Computed values

compound & symmetry & theory & constant-volume specific heat capacity at 298 K [J/g·K] \\
\hline
Ga1 O4 V1 & Cmcm, No. 63 & r²SCAN & 0.579 \\
RbNdTe2 & R-3m & r2SCAN+rVV10 & 0.202 \\
Cl3 Y1 & C2/m, No. 12 & r2SCAN+rVV10 & 0.479 \\
Cr1 O9 P3 & P2$_1$/c, No. 14 & r2SCAN+U & 0.680 \\